First-principles data

r2SCAN meta-GGA gives BaAg2Si2 [I4/mmm] ((110) biaxial strain, ε = +2%) a wavenumber of the lowest-lying optical phonon at the Brillouin zone centre (negative if imaginary) of 60.37 cm-1.

r2SCAN+U predicts that FeAl2O4 [Imma] has an electron effective mass m* of 0.41 mₑ.

r2SCAN with HSE06 band edges predicts that the oxygen self-interstitial in Cs2SO4 [Pnma] has a ZPL (e⁻ capture at q = 0) of 3.78 eV.

r2SCAN meta-GGA predicts that Y8Sn5P [I-4] has a net μ_spin (SOC) of 0.79 μB per formula unit.

GGA-PBEsol gives RaIrPtO6 [P312] a density of states N(E) averaged over approximately EF ± 0.4 eV of 0.633 states/eV per atom, a spin polarization around the Fermi energy of 7.40 % and a largest atomic spin magnetic moment of 0.484 μB.

r2SCAN+rVV10 predicts that palladium (111) covered by LaCu2 (0001) has a work of separation (WoS) of 3.83 J m-2, a shortest interatomic distance across the interface of 2.50 Å and a contact potential difference Φ(LaCu2) − Φ(Pd) of -2.51 eV.

r2SCAN meta-GGA gives La4RhIrAu2 [P2/m] a real part of the dielectric constant at a wavelength of 633 nm of -7.7 and an imaginary part of the dielectric function at 633 nm of 19.

r2SCAN+rVV10 predicts that NaAlI4(011) surface [Pnma] (terminated by I over I and I) has a γ_surf of 0.11 J m-2.